* hafnium oxysulfide (HfOS) (P4/nmm, No. 129), H interstitial: the study of a defect in DD-RSH-CAM (with r2SCAN+rVV10's lattice and size correction) defect's donor level by DD-RSH-CAM, below the conduction-band bottom 0.13 eV, defect's acceptor level by DD-RSH-CAM, above the valence-band top 1.85 eV, defect's deepest level by DD-RSH-CAM, from the nearer band edge 0.13 eV, formation energy of interstitial H⁺ at the valence-band top, from H2 gas, by DD-RSH-CAM 1.03 eV
* Hg₂CdS₃ (Cc, No. 9), S self-interstitial: the study of a defect in DD-RSH-CAM (with r2SCAN+rVV10's lattice and size correction) defect's donor level by DD-RSH-CAM, below the conduction-band bottom 0.42 eV, defect's deepest level by DD-RSH-CAM, from the nearer band edge 0.42 eV